Simulation summary

- SiP2O7 (space group P63/m), B on Si's site: HSE (0/-1) thermodynamic transition level above the valence band edge 1.98 eV, (0/-1) thermodynamic transition level below the conduction band edge 6.20 eV
- β-Ga2O3, C-N pair (C_O–N_O): HSE (remark: C_O–N_O(+4) may not be converged; the host may rearrange around C_O–N_O(+4)) E_bind ((C_O–N_O)[+4] formed from C_O[+4] + N_O[0], positive if bound) 0.86 eV
- Pd2Si(11-21) on TmMg(110): r2SCAN+rVV10 ideal work of separation (W_sep) 3.00 J/m2, smallest cross-interface atomic separation 2.60 angstrom, contact potential difference 1.25 eV
- Rb3Dy3HfSe8 (space group R-3m): r2SCAN+rVV10 shifted to the HSE06 gap n_⊥c (λ = 589 nm) 2.60, refractive index n_c at 589 nm 2.34
- trigonal Hg2RbCs3Cl8 (space group P-3m1): r2SCAN+rVV10 energy above the convex hull 76 meV/atom, cohesive energy (E_coh) 2.74 eV/atom, D_calc 3.84 g/cm^3, energy of formation including the spin-orbit interaction -1.662 eV/atom
- orthorhombic InNi2La2 (041) (space group Pbam), treated as non-magnetic: r²SCAN specific surface energy 0.91 J/m2
- triclinic C13H11FeN2O9 (space group P-1): r2SCAN+rVV10 energy above the convex hull 226 meV/atom, cohesive energy (E_coh) 5.15 eV/atom, D_calc 1.86 g/cm^3
- cubic C14H24Cl12MnN8Nb6 (space group Fm-3m): HSE calculated bandgap 1.61 eV
- hexagonal Zn4CuLa (space group P-6m2): r²SCAN shear modulus of elasticity 42.5 GPa, Young's modulus (Y) 110 GPa, Poisson coefficient 0.29, D_calc 7.41 g/cm^3, bulk modulus of elasticity 86.7 GPa, universal anisotropy index A^U 0.28
- YbPb2P2 (space group R-3m): r2SCAN+rVV10 electric field gradient (EFG) V_zz at lead nuclei -11.5 ×10²¹ V/m², EFG asymmetry parameter η at the Pb site 0.00, electric field gradient (EFG) V_zz at phosphorus nuclei -1.11 ×10²¹ V/m², EFG asymmetry parameter η at the P site 0.00
- Ba2H3Br (space group P-3m1): r²SCAN Ba c-axis RMS displacement at 298 K 0.113 angstrom, r.m.s. amplitude of thermal vibration of Ba transverse to the c-axis at T = 298 K 0.109 angstrom, H c-axis RMS displacement at 298 K 0.196 angstrom, r.m.s. amplitude of thermal vibration of H transverse to the c-axis at T = 298 K 0.178 angstrom, Br c-axis RMS displacement at 298 K 0.119 angstrom, r.m.s. amplitude of thermal vibration of Br transverse to the c-axis at T = 298 K 0.141 angstrom
- junction between MgS1−xSex (x = 0.875) and InxAl1−xP (x = 0.875) grown on In0.875Al0.125P(110): HSE06+SOC (remark: this method failed a lab check: barrier for electrons) conduction band offset (In0.875Al0.125P relative to MgS0.125Se0.875) -0.548 eV
- tetragonal SnTaRu2 (space group I4/mmm): r²SCAN imaginary part of the dielectric constant due to interband transitions at 0.5 eV 14, imaginary part of the dielectric constant due to interband transitions at 0.75 eV 15, imaginary part of the dielectric constant due to interband transitions at 1 eV 12, imaginary part of the dielectric constant due to interband transitions at 1.25 eV 9.3, imaginary part of the dielectric constant due to interband transitions at 1.5 eV 6.1, imaginary part of the dielectric constant due to interband transitions at 2 eV 11
- La2WN4 (space group Fddd), at 600 K: r²SCAN lattice contribution to the thermal conductivity parallel to a 2.7 W m-1 K-1, lattice thermal conductivity along the b axis 3.2 W m-1 K-1, lattice thermal conductivity κ_l in the c direction 3.2 W m-1 K-1
- C13H10BrNO2 (space group P-1): r2SCAN+rVV10 electric field gradient (EFG) V_zz at nitrogen nuclei -6.76 ×10²¹ V/m², EFG asymmetry parameter η at the N site 0.17, unsigned quadrupole coupling constant (QCC) of N 3.34 MHz, highest pure quadrupole resonance frequency of nitrogen 2.64 MHz, electric field gradient (EFG) V_zz at bromine nuclei 73.4 ×10²¹ V/m², EFG asymmetry parameter η at the Br site 0.09
- tetragonal FeMnSrC2 (space group I-4m2): r²SCAN (remark: metallic, and in good metals electrons carry most of the heat) Pugh's ductility index (B/G) 1.57, longitudinal speed of sound 5.60 km s⁻¹, transverse wave speed c_T 3.28 km s⁻¹, Debye sound velocity v_D 3.64 km s⁻¹, characteristic Debye temperature Θ 455 K, amorphous limit of the lattice thermal conductivity 1.2 W m-1 K-1